DFT results

[GGA-PBEsol] Eu2Pd2Ag [C2/c]: aggregate compressional wave velocity VP = 3.302 km/s, polycrystalline transverse sound velocity = 1.607 km/s, Debye characteristic temperature from elastic data = 192.1 K
[BLYP] LaNiBi [F-43m, cubic]: aggregate compressional wave velocity VP = 3.453 km/s, polycrystalline transverse sound velocity = 1.878 km/s, Debye characteristic temperature from elastic data = 207.4 K
[SevenNet-l3i5 (machine-learned potential)] HfZrNi4 [F-43m, cubic]: aggregate compressional wave velocity VP = 4.963 km/s, polycrystalline transverse sound velocity = 2.277 km/s, Debye characteristic temperature from elastic data = 317.5 K
[GGA-PBEsol] AlInSSe2 [Cc, monoclinic]: aggregate compressional wave velocity VP = 3.300 km/s, polycrystalline transverse sound velocity = 1.944 km/s, Debye characteristic temperature from elastic data = 216.8 K